With r2SCAN+rVV10, we obtain for Rb2Eu2BiSb (rubidium europium bismuth antimonide) [No. 99] a shortest Eu–Sb bond length of 3.26 angstrom, a shortest Eu–Bi bond length of 3.31 angstrom, a shortest Rb–Bi bond length of 3.68 angstrom and a shortest Rb–Sb bond length of 3.69 angstrom.

Calculations on C17H15NO2S [No. 2] with r2SCAN+rVV10 yield a shortest H–N bond length of 1.03 angstrom, a shortest C–H bond length of 1.08 angstrom, a shortest C–O bond length of 1.24 angstrom, a minimum C–C interatomic distance of 1.34 angstrom and a shortest C–S bond length of 1.76 angstrom.

With r2SCAN meta-GGA, we obtain for VPt6In [P4/mmm] a minimum Pt–Pt interatomic distance of 2.73 angstrom, a shortest V–Pt bond length of 2.73 angstrom and a shortest Pt–In bond length of 2.79 angstrom.

With r2SCAN meta-GGA, we obtain for ScCrC2 [P63/mmc] a minimum C–C interatomic distance of 1.53 angstrom, a shortest Cr–C bond length of 2.03 angstrom and a shortest Sc–C bond length of 2.40 angstrom.

With r2SCAN meta-GGA, we obtain for Ir2CuInB (iridium copper indium boride) [No. 123] a shortest Cu–B bond length of 2.03 angstrom, a shortest Ir–B bond length of 2.06 angstrom and a shortest Ir–In bond length of 2.89 angstrom.

Calculations on AgCuAl2Se4 [I-42m] with r2SCAN meta-GGA yield a shortest Al–Se bond length of 2.42 angstrom, a shortest Cu–Se bond length of 2.42 angstrom and a shortest Ag–Se bond length of 2.61 angstrom.

Calculations on the Cu-Ag compound Cu2Ag7 [No. 139] with r2SCAN meta-GGA yield a minimum Cu–Cu interatomic distance of 2.45 angstrom, a shortest Cu–Ag bond length of 2.69 angstrom and a minimum Ag–Ag interatomic distance of 2.90 angstrom.

Calculations on LaCeCu2Ge2 (lanthanum cerium copper germanide) [No. 164] with r2SCAN meta-GGA yield a shortest Cu–Ge bond length of 2.47 angstrom, a shortest Ce–Cu bond length of 3.17 angstrom and a shortest La–Ge bond length of 3.23 angstrom.

With r2SCAN meta-GGA, we obtain for the Zr-Co-Pd compound Zr5Co2Pd2 [No. 64] a minimum Co–Co interatomic distance of 2.44 angstrom, a shortest Zr–Co bond length of 2.58 angstrom and a shortest Zr–Pd bond length of 2.77 angstrom.

With r2SCAN meta-GGA, we obtain for Zr4AgIn3 [I4/mmm] a shortest Zr–Ag bond length of 3.08 angstrom and a shortest Zr–In bond length of 3.08 angstrom.

Calculations on NaYCoCl6 (sodium yttrium cobalt chloride) [No. 163] with r2SCAN+U+rVV10 yield a shortest Co–Cl bond length of 2.46 angstrom, a shortest Y–Cl bond length of 2.63 angstrom and a shortest Na–Cl bond length of 2.79 angstrom.

Calculations on V2Mo2C3 (vanadium molybdenum carbide) [No. 12] with r2SCAN meta-GGA yield a shortest V–C bond length of 2.01 angstrom and a shortest Mo–C bond length of 2.08 angstrom.